crystal  symmetry  functional  effective longitudinal optical phonon frequency [meV]
monoclinic AsPO5  C2/c, #15  r2SCAN  83
hexagonal PtS2  P6_3mc, #186  r²SCAN+rVV10 and r²SCAN  40
trigonal Cu2Mg2Ca3Sb4  P-3m1, #164  r²SCAN+rVV10 and r²SCAN  23
orthorhombic ordered Mg0.5Cd0.5Te  Pmc2_1, #26  r²SCAN+rVV10 and r²SCAN  25